DFT results

DFT (r2SCAN) gives a defect pair of Y substituting for Hf and an O vacancy in monoclinic HfO2 a lowest energy found at a separation of 4.87 Å relative to the nearest-neighbor pair (charge state +1) of 0.48 eV and a lowest energy found at a separation of 4.98 Å relative to the nearest-neighbor pair (charge state +1) of 0.46 eV.